First-principles data

## Sc4InY2As7 (space group R-3m), P = 4.5 GPa
GGA-PBEsol results
DOS near EF (about ±0.4 eV): 0.208 states/eV per atom

## ScNi5 (space group P6/mmm)
r²SCAN results
compression modulus: 178 GPa

## CeFeBr6 (space group P-31m)
r2SCAN+U+rVV10 results
VBM-referenced center of mass of the occupied Br 4p partial DOS: -1.49 eV

## PtPdAgGa (space group P4mm), keeping the PtPdAgAl lattice
r²SCAN results
resistivity ρ at 300 K: 4.5 μΩ·cm